Calculated properties

Task: estimate the r²SCAN+U result for Fe₄O₃F₅ in Cmcm, no. 63 (at T = 600 K).
Answer: cubic forces at classical thermal displacements percent of harmonic 26, four phonon percent of heat carrying phonons scattering 15 and tunnelling percent of conductivity 28